DFT results

## tetragonal LaSbSe in P4/nmm
r²SCAN+rVV10 results
cohesive energy: 5.02 eV/atom
states at Fermi level: 0.08 per eV per atom
unenhanced Sommerfeld coefficient: 0.60 mJ/(mol K²)
density: 6.75 g/cm³
formation energy with spin-orbit coupling: -1.777 eV/atom

## orthorhombic BiCaIn6 in Cmmm
r2SCAN results
cohesive energy: 2.50 eV/atom
states at Fermi level: 0.50 per eV per atom
unenhanced Sommerfeld coefficient: 9.44 mJ/(mol K²)
density: 7.07 g/cm³
formation energy with spin-orbit coupling: -0.154 eV/atom

## VZn in Cmme
r2SCAN results
cohesive energy: 3.14 eV/atom
states at Fermi level: 0.49 per eV per atom
unenhanced Sommerfeld coefficient: 2.32 mJ/(mol K²)
density: 7.16 g/cm³

## Pd6Ag5Sn in P2/m
r2SCAN results
cohesive energy: 3.72 eV/atom
states at Fermi level: 0.22 per eV per atom
unenhanced Sommerfeld coefficient: 6.2 mJ/(mol K²)
density: 11.03 g/cm³
formation energy with spin-orbit coupling: -0.201 eV/atom

## monoclinic CoTiZn2 in P21/m
r2SCAN results
cohesive energy: 3.29 eV/atom
states at Fermi level: 0.54 per eV per atom
unenhanced Sommerfeld coefficient: 5.12 mJ/(mol K²)
density: 7.31 g/cm³

## orthorhombic In5Sb in Cmmm
r2SCAN results
cohesive energy: 2.42 eV/atom
states at Fermi level: 0.51 per eV per atom
unenhanced Sommerfeld coefficient: 7.20 mJ/(mol K²)
density: 7.04 g/cm³
formation energy with spin-orbit coupling: 0.001 eV/atom

## monoclinic Au2K2NpTe4 in C2/m
r²SCAN+rVV10 results
cohesive energy: 3.58 eV/atom
states at Fermi level: 0.29 per eV per atom
unenhanced Sommerfeld coefficient: 6.12 mJ/(mol K²)
density: 7.26 g/cm³

## Ba3SrCu in P21/m
r2SCAN results
cohesive energy: 2.33 eV/atom
states at Fermi level: 0.73 per eV per atom
unenhanced Sommerfeld coefficient: 8.60 mJ/(mol K²)
density: 3.72 g/cm³

## rhombohedral CeN8Na4Np3 in R-3m
r2SCAN results
cohesive energy: 4.85 eV/atom
states at Fermi level: 0.26 per eV per atom
unenhanced Sommerfeld coefficient: 9.9 mJ/(mol K²)
density: 7.37 g/cm³
formation energy with spin-orbit coupling: -1.154 eV/atom

## monoclinic InMn8Ti3 in Cm
r2SCAN results
cohesive energy: 3.62 eV/atom
states at Fermi level: 0.60 per eV per atom
unenhanced Sommerfeld coefficient: 17.0 mJ/(mol K²)
density: 6.51 g/cm³

## KSn2 in P63/mmc
r2SCAN results
cohesive energy: 2.67 eV/atom
states at Fermi level: 0.39 per eV per atom
unenhanced Sommerfeld coefficient: 2.73 mJ/(mol K²)
density: 4.91 g/cm³
formation energy with spin-orbit coupling: -0.214 eV/atom

## tetragonal ordered MgIn4.5Ga0.5 in P4/mmm
r2SCAN results
cohesive energy: 2.35 eV/atom
states at Fermi level: 0.40 per eV per atom
unenhanced Sommerfeld coefficient: 5.64 mJ/(mol K²)
density: 6.56 g/cm³